DFT results

2H-MoSeS in P63mc, Se_i | r2SCAN+rVV10 with HSE06 band edges | trap level Et − Ev (0/-2): 1.18 eV | trap depth Ec − Et (0/-2): 0.18 eV